First-principles data

formula & space group & system & functional & remark & result \\
\hline
Al$_{5}$C$_{3}$N & P6$_{3}$/mmc & - & DFT-r2SCAN & - & phonon free energy at 50 K 89 meV atom⁻¹; phonon free energy at 100 K 89 meV atom⁻¹; phonon free energy at 200 K 85 meV atom⁻¹; phonon free energy at 298 K 75 meV atom⁻¹; phonon free energy at 600 K 14 meV atom⁻¹; phonon free energy at 1000 K -120 meV atom⁻¹ \\
Cs$_{3}$As & P6$_{3}$cm & - & r2SCAN+rVV10 & - & spontaneous polarization 1.7 μC/cm²; switching energy barrier ΔE (upper limit) 0.7 meV atom⁻¹; potential-well depth of the polar phase (upper limit) 0.7 meV atom⁻¹; upper limit of the intrinsic coercive field 2.4 MV/cm; E$_{nonpolar}$ − E$_{polar}$ 0.7 meV atom⁻¹ \\
ordered ZnSn$_{0.5}$Ge$_{0.5}$N$_{2}$ & I$\bar{4}$ & - & DFT-r2SCAN & signs depend on the cell's orientation & piezoelectric matrix element e$_{14}$ (stress-charge form) -0.49 C/m2; piezoelectric matrix element e$_{15}$ (stress-charge form) -0.07 C/m2; piezoelectric matrix element e$_{31}$ (stress-charge form) -0.07 C/m2; piezoelectric matrix element e$_{36}$ (stress-charge form) -0.43 C/m2 \\
V$_{3}$Fe$_{4}$ & I4/mmm & - & PBEsol+DMFT & - & maximum PM-phase persistent d-shell moment 1.180 Bohr magnetons; largest instantaneous d-shell magnetic moment 2.032 Bohr magnetons; quasiparticle mass enhancement 2.637 \\
Sc$_{6}$Ni$_{2}$Rh & Immm & - & DFT-r2SCAN & - & DOS at E$_{F}$ 0.85 per eV per atom \\
Ge4S6SeTe & R3m & - & DFT-HSE06 & - & calculated energy band gap 0.00 eV \\
Li$_{2}$HfF$_{6}$ & P$\bar{3}$1m & pressurized to 9 GPa & HISS+SOC & - & calculated smallest direct gap 11.30 eV \\
CoMn$_{2}$Te$_{4}$ & C2/m & - & DFT-r2SCAN & - & Te 5p electron count per atom (filled states) 4.5; barycentre of the filled part of the Te 5p band referenced to the Fermi energy -3.34 eV \\
Ba$_{2}$N$_{2}$S & C2/c & - & r2SCAN+rVV10 & - & bulk elastic modulus 48 GPa \\
LaCuW$_{2}$O$_{8}$ & P$\bar{1}$ & p-type conduction & r2SCAN+SOC & The undoped crystal's own electrons and holes change the coefficient by 10 μV/K or more up to 10¹⁸ per cm³ at 900 K, and the second set's often at heavier doping and lower temperature too. Those values hang on the gap, and on giving electrons and holes the same relaxation time. r2SCAN usually makes a gap too narrow. HSE06 gives these bands a gap of 2.64 eV & thermoelectric power (TEP) at 900 K with doping of 1e+18 per cubic centimetre 710 μV/K; thermoelectric power (TEP) at 900 K with doping of 1e+19 per cubic centimetre 584 μV/K; thermoelectric power (TEP) at 900 K with doping of 1e+20 per cubic centimetre 386 μV/K; thermoelectric power (TEP) at 900 K with doping of 1e+21 per cubic centimetre 186 μV/K \\
ordered Ga$_{0.5}$Al$_{1.5}$O$_{3}$ & P$\bar{1}$ & Al interstitial & r2SCAN with HSE06 band edges & further charges may be stable & emission FWHM at room temperature for hole capture in charge state +1 0.85 eV \\
scheelite-type CaMoO4 & I41/a & at 300 K & DFT-r2SCAN & - & median mean free path of heat-carrying phonons 12 nm; median group velocity v$_{g}$ of the heat carriers 2.8 km s⁻¹; thermal-conductivity-weighted median phonon lifetime 4.1 ps \\